First-principles data

cubic BaSnO3 (Pm-3m) / a calculation of effective masses (r2SCAN on HSE06's structure, without spin-orbit coupling) / hole mass in the lightest direction: 1.93 mₑ / hole mass in the heaviest direction: 1.93 mₑ / holes' distance to the next band at their edge: 0.00 eV / electrons' least distance to the next band, among the states near their edge: 3.84 eV / holes' least distance to the next band, among the states near their edge: 0.00 eV / distance from the electrons' edge to the other spin's: 0.00 eV
normal spinel Mg2SnO4 / rigid-ion Morse (force field) / volume: 11.6 Å³ per atom
InSe, atomically thin sheet, parallel-stacked bilayer with Se in the hollow position / r2SCAN+rVV10 / binding energy of the two layers: 0.232 J/m²
Hf2Nb3 (I4/mmm, no. 139) / r2SCAN, for the best-conducting or the mean polarisation / energy of the lowest plasmon for the best-conducting or the mean polarisation: 12.95 eV
Sc3ZrC3 (Amm2, no. 38) / r2SCAN+rVV10 / energy of formation: -0.70 eV per atom
Ta3Pd2Si3 (Cmcm) / DFT-PBE / theoretical band gap: 0.00 eV
Gd4CN2Cl2 (P-3m1, no. 164) / r2SCAN+rVV10 / density: 7.18 g/cm³ / energy above competing phases: 56 meV/atom / cohesive energy: 5.88 eV/atom / states at Fermi level: 0.09 per eV per atom
CsKPtCl3Br3 (R3m, no. 160) / HSE06@PBE / theoretical band gap: 2.75 eV